{"formula": "Nd5Ru19P12", "sg": "P-62m, no. 189", "xc": "r²SCAN", "states at the Fermi level [per eV per atom]": 0.45}